1. Al4GeO8 (space group C2/m), aluminum self-interstitial, in the growth limit that most favours this defect: r²SCAN with HSE06 band edges formation energy with Fermi level in mid gap 4.10 eV
2. Y4AgGa3 intermetallic (space group P4/mmm): r2SCAN meta-GGA plasma frequency 3.07 eV, rms Fermi velocity 4.01 ×10⁵ m/s, resistivity times mean free path 23.8 ×10⁻¹⁶ Ω m², lowest plasma frequency 2.94 eV, highest plasma frequency 3.31 eV, resistivity times mean free path along best axis 21.0 ×10⁻¹⁶ Ω m²
3. cesium manganese sulfide CsMnS2 (space group C2/c): r²SCAN+rVV10 electron density of states mass 1.3 m_e, effective density of conduction states at 300 K 3.7e+19 per cm³, distance to the next conduction band of its spin 0.10 eV, hole mass 3.3 m_e, hole density of states mass 6.5 m_e, effective density of valence states at 300 K 4.2e+20 per cm³
4. Zr2Pb4Sb2O13 (space group Imm2): r2SCAN meta-GGA energy above hull 0.0 meV/atom, cohesive energy 5.21 eV/atom, density 7.95 g/cm³, formation energy with spin-orbit coupling -2.066 eV/atom
5. patronite VS4 (space group C2/c), (010) surface, ending in S over 2 S: r²SCAN+rVV10 outer atoms move out from slab middle (S) 0.01 Å
6. vanadium iron sulfide VFe5S8 (space group Pm), ε_biax = -2.4% in the (001) plane: vdW-DF2 density of states within about 0.4 eV of the Fermi level 0.733 states/eV per atom
7. FeCo5 intermetallic (space group P-62m): r2SCAN meta-GGA nearest neighbours (Co–Co) 2.46 Å, nearest neighbours (Fe–Co) 2.47 Å
8. orthorhombic barium bromide (space group Pnma): r²SCAN+rVV10 calculated band gap 4.66 eV
9. cesium manganese chloride Cs3MnCl5 (space group I4/mcm): r²SCAN+U+rVV10 shear modulus 9.1 GPa, Young's modulus 22.9 GPa, Poisson ratio 0.26, density 3.44 g/cm³, hydrostatic bulk modulus 16.0 GPa, universal anisotropy index 0.64 [experiment: density = 3.35 g/cm³ (Cs3CoCl5 type, directly measured)]
10. Ti4C2AsTe (space group P-6m2): r2SCAN meta-GGA nearest neighbours (Ti–C) 2.18 Å, nearest neighbours (Ti–As) 2.61 Å, nearest neighbours (Ti–Te) 2.81 Å
11. Sc2Zr3C4 (space group C2/m): PET-OMat-S (machine-learned potential) lowest optical phonon at the zone centre (negative if imaginary) 162.4 cm⁻¹
12. CuSeO4 (space group P-1): r2SCAN meta-GGA isochoric specific heat at 298 K 0.527 J/(g K)
13. cesium mercury platinum bromide Cs2Hg2PtBr8 (space group C2/m): r²SCAN+rVV10 electrons per atom (filled shells, Cs 5p) 6.0, band centre from the valence band top (filled shells, Cs 5p) -7.18 eV, electrons per atom (filled shells, Hg 5d) 9.9, band centre from the valence band top (filled shells, Hg 5d) -6.40 eV, electrons per atom (filled shells, Pt 5d) 8.8, band centre from the valence band top (filled shells, Pt 5d) -1.39 eV
14. Pt2AgZn intermetallic (space group P4/mmm), at a pressure of 6 GPa: r²SCAN+rVV10 density of states within about 0.2 eV of the Fermi level 0.293 states/eV per atom
15. Nb2FePtSn2 intermetallic (space group I-42d): DFT (PBEsol) formation energy -0.42 eV/atom
16. Sn2Zn2SbAs3 (space group C2): r²SCAN+rVV10 mean Bader charge (Zn) 0.52 e, mean Bader charge (Sn) 0.70 e, mean Bader charge (Sb) -0.36 e, mean Bader charge (As) -0.69 e
17. barium aluminum neptunium sulfide Ba2AlNpS6 (space group Fm-3m): r2SCAN meta-GGA interband ε2 (0.5 eV) 20, interband ε2 (0.75 eV) 3.7, interband ε2 (1 eV) 2.2, interband ε2 (1.25 eV) 4.2, interband ε2 (1.5 eV) 2.7, interband ε2 (2 eV) 3.1
18. CuAuO2 (space group I4122): r2SCAN meta-GGA site moments (Cu) 0.36 μB, site moments (Au) -0.21 μB
19. 2H-tungsten ditelluride, +0.8% uniaxial strain parallel to [0001]: rVV10 energy relative to the unstrained cell 0.245 meV/atom, uniaxial stress, positive in tension 0.373 GPa
20. Zn11Hg9Se16S4 (space group I-4): DD-r²SCANH with spin-orbit coupling calculated band gap 1.28 eV
21. C24H26Cd2N4O10 (space group P-1), (-111) surface, terminated by H over 2 H, from the bulk band edges: HSE06 hybrid DFT surface ionization energy 6.77 eV
22. silver scandium selenide AgScSe2 (space group P-3m1): r2SCAN meta-GGA electron Frohlich coupling 1.03, electron polaron binding 27 meV, electron polaron mass 0.73 m_e, hole Frohlich coupling 0.768, hole polaron binding 20 meV, hole polaron mass 0.43 m_e
23. ScZr12Zn3 intermetallic (space group P4/mmm): r2SCAN meta-GGA absorption of a small sphere in water (400 to 700 nm) 15 μm²/μm³, absorption of a small sphere in water (700 to 1350 nm) 3.8 μm²/μm³
24. La3Rh2PtIn3 intermetallic (space group P-62m): r2SCAN meta-GGA interband ε2 (0.5 eV) 82, interband ε2 (0.75 eV) 48, interband ε2 (1 eV) 27, interband ε2 (1.25 eV) 22, interband ε2 (1.5 eV) 23, interband ε2 (2 eV) 20